Computed values

When Ba3Al3N5 [P-1] is calculated with HSE06 hybrid DFT, the calculated direct band gap is 2.94 eV and the calculated fundamental gap including spin–orbit effects is 2.80 eV.
We ran r2SCAN+rVV10 with HSE06 band edges on the P6_3mc AlN(0001)A/P6_3/mmc GaS(0001) heterointerface and found that its VBO (AlN − GaS) is -2.48 eV and its CBO (AlN − GaS) is 0.89 eV.
We ran r2SCAN meta-GGA on Ti4ScN5 [C2/m] and found that its E_f is -1.99 eV atom⁻¹.
We ran MACE-MPA-0 (machine-learned potential) on Rh4As4Te3S [Cm] and found that its Voigt–Reuss–Hill shear modulus is 56.12 GPa, its Hill-averaged Young's modulus is 145.0 GPa, its Voigt-Reuss-Hill Poisson ratio ν_VRH is 0.291, its aggregate compressional wave velocity VP is 4.959 km/s, its speed of sound (shear waves, polycrystal) is 2.690 km/s and its ΘD (elastic) is 328.7 K.
We ran r2SCAN meta-GGA on Al2CuIr2FeZr2 [P-4m2] and found that its maximum ρλ over the transport axes is 19.5 ×10⁻¹⁶ Ω m².
When TaMgBiO6 [P-42_1m] (element: O) is calculated with r2SCAN meta-GGA, the surface V_O formation energy is -0.23 eV.
When TlCo3Mn2 [Cmmm] is calculated with BEEF-vdW, the net spin moment is 1.56 μ_B/atom.
When PtFeTi2Sb2 [I-42d] is calculated with r2SCAN meta-GGA, the average phonon frequency of the Ti atoms is 233 1/cm, the average phonon frequency of the Fe atoms is 240 1/cm, the average phonon frequency of the Pt atoms is 126 1/cm and the average phonon frequency of the Sb atoms is 160 1/cm.
We ran r2SCAN+rVV10 on melt-quenched amorphous Ge28Te60Se12 (at.%) (remark: a learned potential made the glass; its conductivities tend to be high) and found that its κ_min (Cahill-Pohl, 300 K) is 0.25 W m⁻¹ K⁻¹, its high-T Cahill-Watson-Pohl minimum thermal conductivity is 0.25 W m⁻¹ K⁻¹, its longitudinal elastic wave speed is 2.24 km/s and its shear wave speed is 1.21 km/s.
We ran r2SCAN meta-GGA on Ni2ScTb2 [R-3] and found that its average volume per atom is 20.8 Å³ per atom.
When holes in Mg5BaSi3 [Cmcm] is calculated with r2SCAN with spin–orbit coupling (remark: The undoped crystal's own electrons and holes change the coefficient by 10 μV/K or more up to 10¹⁹ per cm³ at 300 K, up to 10²⁰ at 600 K and up to 10²⁰ at 900 K, and the second set's often at heavier doping and lower temperature too. Those values, of which some even have their sign reversed, hang on the overlap, and on giving electrons and holes the same relaxation time. r2SCAN can close a real gap. HSE06 gives these bands a gap of 0.07 eV), the S (600 K, doping 1e+18 cm⁻³) is -1 uV/K, the S (600 K, doping 1e+19 cm⁻³) is 13 uV/K, the S (600 K, doping 1e+20 cm⁻³) is 104 uV/K and the S (600 K, doping 1e+21 cm⁻³) is 62 uV/K.
When a nanosheet of CoI3 [C2/m] (layer count 1) is calculated with rVV10, the energy of cleavage is 0.33 J/m2.